Compound  Space group  System  Theory  Result
B3 BeS  -  hydrogen interstitial defect (Hᵢ)  r²SCAN with HSE06 band edges  charge-state transition level (+/-) referenced to the VBM 2.42 eV; charge-state transition level (+/-) under the CBM 1.67 eV
Mg2Al3TiS8  R-3m  -  r²SCAN  volume 19.2 Å³ per atom
VNaS₂  R3m  -  r²SCAN  net spin moment 0.00 μ_B/atom
Ga₃Pt₂Mg₃  Cmcm  -  r²SCAN  energy width ΔE of the hyperbolic window 0.00 eV; average imaginary part of the interband relative permittivity (800–2500 nm) 55